Simulation summary

Formula	System	Theory	Remark	Effective correlation energy U for charge state -1 [eV]
SiO2 glass	Co atom occupying a Si site (CoSi), mean over sites	HSE06	this method failed its lab check; a learned potential made the glass; HSE06 spreads holes too much in silica	2.99